r2SCAN gives Mg2HfNi9 [R-3m] a N(E_F) with SOC of 0.73 per eV per atom and a cohesive energy including spin-orbit coupling of 4.43 eV/atom. r2SCAN gives Sc4RuAu3 [P4/mmm] a N(E_F) with SOC of 0.50 per eV per atom. r²SCAN+rVV10 gives rhombohedral NaSn2Sb2 [R-3m] a N(E_F) with SOC of 0.45 per eV per atom. r2SCAN predicts that orthorhombic Ti3Sb2 [Pnma] has a N(E_F) with SOC of 0.53 per eV per atom. r²SCAN+rVV10 gives monoclinic MnPdTe3 [Pm] a N(E_F) with SOC of 0.42 per eV per atom. r2SCAN predicts that Ba6Sr2Pt [Fm-3m] has a N(E_F) with SOC of 0.86 per eV per atom. r2SCAN gives cubic TaNiRhZn [F-43m] a N(E_F) with SOC of 0.23 per eV per atom and a cohesive energy including spin-orbit coupling of 5.09 eV/atom. r2SCAN gives orthorhombic Ta2Nb3Mo3 [Immm] a N(E_F) with SOC of 0.75 per eV per atom. r2SCAN predicts that RhPt2Zn [P4/mmm] has a N(E_F) with SOC of 0.63 per eV per atom and a cohesive energy including spin-orbit coupling of 4.55 eV/atom. r2SCAN predicts that hexagonal ScAuSi [P-6m2] has a N(E_F) with SOC of 0.15 per eV per atom. r²SCAN+rVV10 predicts that monoclinic Y6AsTe5 [C2/m] has a N(E_F) with SOC of 0.47 per eV per atom. r2SCAN gives orthorhombic TaH (tantalum monohydride) [Cccm] a N(E_F) with SOC of 0.21 per eV per atom and a cohesive energy including spin-orbit coupling of 5.14 eV/atom.